Computed values

Calculations on Fe2Rh5Cu (I4/mmm, No. 139) with MACE-MPA-0 (machine-learned potential) yield a unit cell volume (Z = 2) of 219.6 Å³.
Calculations on Sr2WTiO6 (C2/m, No. 12) with HISS yield a unit cell volume (Z = 2) of 240.9 Å³.
Calculations on BaMg2Sb2 (P-3m1) with PET-OMAD-S (machine-learned potential) yield a unit cell volume (5 atoms) of 158.0 Å³.
Calculations on Sr2RhAg (P4/mmm, No. 123) with TM yield a unit cell volume (Z = 1) of 102.5 Å³.
Calculations on RuCoAg2Al6 (P3m1, No. 156) with DFT (r2SCAN) yield a unit cell volume of 158.3 Å³ and a number of formula units Z of 1.
Calculations on Ca4Cd2AsPSb2 (Cm) with SCAN+rVV10 yield a unit cell volume of 540.1 Å³ and a number of atoms in the cell of 20.
With DFT (r2SCAN), we obtain for FeSO4 (Pnma) a unit cell volume of 282.7 Å³ and a number of atoms in the cell of 24.
Calculations on Mg4NiSn (Immm, No. 71) with DFT (r2SCAN) yield a unit cell volume (Z = 4) of 489.6 Å³.
With DFT (r2SCAN), we obtain for half-Heusler MgPdSb (F-43m) a unit cell volume of 249.5 Å³ and a number of atoms in the cell of 12.
Calculations on In3MnNi2O9 (Cmcm, No. 63) with PBE+U yield a unit cell volume (Z = 4) of 720.0 Å³.
With r2SCAN+SOC, we obtain for Ta3Ge5As (C2, No. 5) a unit cell volume of 290.2 Å³ and a number of formula units Z of 2.
Calculations on BaLaNbVO6 (Pccm) with DFT (r2SCAN) yield a unit cell volume of 522.0 Å³ and a number of formula units Z of 4.
Calculations on Ti2W (I4/mmm) with rMS-RPBEl yield a unit cell volume of 99.64 Å³, a number of atoms in the cell of 6 and a volume per atom of 16.61 Å³.
Calculations on La2CoRh (Amm2) with DFT (r2SCAN) yield a unit cell volume of 193.0 Å³ and a number of atoms in the cell of 8.
Calculations on KAg2SbS4 (I-42m, No. 121) with PBE0 yield a unit cell volume (Z = 2) of 417.4 Å³.
Calculations on GaSF (R3m, No. 160) with BEEF-vdW yield a unit cell volume (hexagonal axes) of 186.3 Å³ and a number of atoms in the cell of 9.
Calculations on ScCo2 (Fd-3m) with OFR2 yield a unit cell volume (24 atoms) of 315.4 Å³.
With hybrid DFT (HSE06), we obtain for AsF3 (P63/mmc, No. 194) a unit cell volume of 84.44 Å³ and a number of atoms in the cell of 8.
With DFT (LDA), we obtain for TiSn3SSe7 (P3m1, No. 156) a unit cell volume (Z = 1) of 277.9 Å³.
Calculations on In8Al3GaP12 (P1) with DFT (PBEsol) yield a unit cell volume of 565.9 Å³ and a number of atoms in the cell of 24.
With r2SCAN+rVV10, we obtain for C8H10CdCl2N4 (Pc, No. 7) a unit cell volume (50 atoms) of 560.0 Å³.
With PBE+D3(BJ), we obtain for Re4S5Se3 (Cm, No. 8) a unit cell volume of 435.4 Å³ and a number of atoms in the cell of 24.
Calculations on Ni2MoSe5 (P-6m2, No. 187) with r2SCAN+rVV10 yield a unit cell volume of 151.7 Å³, a number of atoms in the cell of 8 and a volume per atom of 18.96 Å³.
With DFT (r2SCAN), we obtain for CaO2 (Immm) a unit cell volume of 76.17 Å³, a number of formula units Z of 2 and a volume per atom of 12.70 Å³.